{"formula": "NaVIO₆", "sg": "P312, trigonal", "xc": "r2SCAN", "cell volume [Å³]": 115.4, "number of formula units Z": 1}
{"formula": "BaBeSiO₄", "sg": "F4̄3m, cubic", "xc": "HSE06", "volume of the conventional unit cell (28 atoms) [Å³]": 402.1}
{"formula": "spinel cadmium aluminum selenide", "xc": "r2SCAN", "unit cell volume (Z = 8) [Å³]": 1283, "volume per atom [Å³]": 22.91}
{"formula": "Hg₂BC₂", "sg": "I4/mmm, tetragonal", "xc": "PET-OMat-S (machine-learned potential)", "volume of the conventional unit cell [Å³]": 143.7, "number of atoms in the cell": 10, "volume per atom [Å³]": 14.37}
{"formula": "anti-CdI2-type Ti2O", "sg": "P-3m1", "xc": "HSE06", "unit cell volume [Å³]": 35.70, "number of atoms in the cell": 3}
{"formula": "Na₂Mg₄TiF₁₄", "sg": "C2/m, monoclinic", "xc": "r2SCAN", "cell volume V [Å³]": 1002, "number of formula units Z": 4}
{"formula": "HfSnO4", "sg": "P21/m", "xc": "MACE-MPA-0 (machine-learned potential)", "volume of the unit cell (Z = 2) [Å³]": 143.6}
{"formula": "Pb₂(BF₄)F₃", "sg": "P1̄, triclinic", "xc": "r2SCAN+rVV10", "cell volume V [Å³]": 281.4, "number of formula units Z": 2}
{"formula": "silver bismuth diselenide", "sg": "Fdd2, orthorhombic", "xc": "r2SCAN+rVV10", "volume of the conventional unit cell (32 atoms) [Å³]": 795.5}
{"formula": "cubic lanthanum manganese oxide", "xc": "PBEsol", "unit cell volume [Å³]": 57.07, "number of atoms in the cell": 5}
{"formula": "Sn₂C", "sg": "I4̄m2, tetragonal", "xc": "MS-B86bl", "unit cell volume [Å³]": 264.1, "number of formula units Z": 4}
{"formula": "MnFeCo2Ni4", "sg": "P-4m2", "xc": "PET-OMat-S (machine-learned potential)", "unit-cell volume (Z = 1) [Å³]": 88.84}